First-principles data

At the r2SCAN meta-GGA level, NbPS (Immm) shows a volume of the conventional unit cell of 196.1 Å³ and a number of formula units Z of 4.
At the DFT (PBEsol) level, berlinite (AlO4P) shows a volume of the conventional unit cell (18 atoms) of 237.6 Å³ and a volume per atom of 13.20 Å³.
According to PET-OMat-S (machine-learned potential), Co4Ni3 (P6_3/m) has a volume of the conventional unit cell (Z = 2) of 150.9 Å³.
At the DFT (PBEsol) level, TaCoRh (C2/m) shows a volume of the conventional unit cell (12 atoms) of 163.0 Å³ and a volume per atom of 13.58 Å³.
At the HSEsol+SOC level, PtSi (P4/nmm) shows a volume of the conventional unit cell (Z = 2) of 56.07 Å³.
At the PET-OMat-S (machine-learned potential) level, FePd9Zn2 (P4/mmm) shows a volume of the conventional unit cell of 178.2 Å³ and a number of atoms in the cell of 12.
According to r2SCAN meta-GGA, Fe5N (P2/m) has a volume of the conventional unit cell (Z = 4) of 266.6 Å³ and a volume per atom of 11.11 Å³.
According to r2SCAN meta-GGA, SrCuSi2 (Pnma) has a volume of the conventional unit cell (16 atoms) of 313.4 Å³.
According to DFT (PBEsol), NaLi2H3I2ClBr3 (P1) has a volume of the conventional unit cell (Z = 1) of 318.4 Å³ and a volume per atom of 26.53 Å³.
According to r2SCAN meta-GGA, As4B3Ba2Mg2N3Zn2 (P-1) has a volume of the conventional unit cell of 628.8 Å³ and a number of atoms in the cell of 32.
According to DFT (PBEsol), In2GaAs2Sb (P3m1) has a volume of the conventional unit cell (Z = 1) of 170.0 Å³ and a volume per atom of 28.34 Å³.
According to DFT (PBEsol), MgSnTa2 (P4/mmm) has a volume of the conventional unit cell (Z = 1) of 73.98 Å³ and a volume per atom of 18.50 Å³.
At the DFT (PBEsol) level, FSeY (C2/m) shows a volume of the conventional unit cell (12 atoms) of 247.5 Å³ and a volume per atom of 20.62 Å³.
At the r2SCAN+U level, Sr2BiV3O11 (P-1) shows a volume of the conventional unit cell of 491.3 Å³ and a number of atoms in the cell of 34.
At the HSE06 hybrid DFT level, B3W2 (Cmcm) shows a volume of the conventional unit cell of 186.2 Å³ and a number of formula units Z of 4.
According to DFT (PBEsol), TiSnS4 (I-4) has a volume of the conventional unit cell (12 atoms) of 303.9 Å³ and a volume per atom of 25.32 Å³.
At the DFT-LDA level, AsO4Rb2Tl (Imm2) shows a volume of the conventional unit cell of 302.8 Å³, a number of formula units Z of 2 and a volume per atom of 18.92 Å³.
According to PET-OMAD-S (machine-learned potential), Al2In2PSb3 (P3m1) has a volume of the conventional unit cell of 234.1 Å³, a number of formula units Z of 1 and a volume per atom of 29.26 Å³.
At the PET-OMAD-S (machine-learned potential) level, Au2Lu (I4/mmm) shows a volume of the conventional unit cell of 116.7 Å³ and a number of formula units Z of 2.
According to r2SCAN meta-GGA, Y2Zr2ZnCd3 (I4mm) has a volume of the conventional unit cell (16 atoms) of 365.7 Å³ and a volume per atom of 22.86 Å³.
At the rev-vdW-DF2 level, GeSSeSn (Pmn2_1) shows a volume of the conventional unit cell of 192.1 Å³ and a number of formula units Z of 2.
At the r2SCAN meta-GGA level, CNiO3 (R-3c) shows a volume of the conventional unit cell (hexagonal axes) of 267.6 Å³, a number of atoms in the cell of 30 and a volume per atom of 8.920 Å³.
At the r2SCAN meta-GGA level, Cd3S3Se4Zn4 (R3m) shows a volume of the conventional unit cell (hexagonal axes) of 816.6 Å³ and a number of formula units Z of 3.
According to EAM (force field), L10 AuCu (P4/mmm) (remark: doubtful: it relaxed to a cell whose proportions differ from the given one's by over 8%) has a volume of the conventional unit cell (2 atoms) of 28.22 Å³ and a volume per atom of 14.11 Å³.
According to DFT (PBEsol), CdIn5 (P4/mmm) has a volume of the conventional unit cell of 148.7 Å³ and a number of atoms in the cell of 6.
At the r2SCAN+U level, NaCa2PuO6 (P21/c) shows a volume of the conventional unit cell of 272.0 Å³ and a number of formula units Z of 2.
According to DFT (PBEsol), Li4Mg (C2/m) has a volume of the conventional unit cell of 201.2 Å³ and a number of atoms in the cell of 10.
According to r2SCAN meta-GGA, WN2 (P6422) has a volume of the conventional unit cell of 186.7 Å³ and a number of formula units Z of 3.
At the AM05 level, InPdSn (P6_3mc) shows a volume of the conventional unit cell of 130.9 Å³, a number of atoms in the cell of 6 and a volume per atom of 21.82 Å³.
According to HSEsol, Ag2Al2Sr (P4/nmm) has a volume of the conventional unit cell of 215.9 Å³ and a number of atoms in the cell of 10.
According to DFT (PBEsol), As3GaIn2 (P3m1) has a volume of the conventional unit cell (Z = 2) of 316.4 Å³ and a volume per atom of 26.37 Å³.
According to DFT (PBEsol), Ca4MgSr (P4/mmm) has a volume of the conventional unit cell of 234.5 Å³ and a number of formula units Z of 1.